1. TiSn2 [Fddd], (011) face: the study of adsorption in HSE06+D4 (starting from r2SCAN's structures) O* adsorption energy ΔE_ads (hybrid DFT, HSE06+D4) -0.99 eV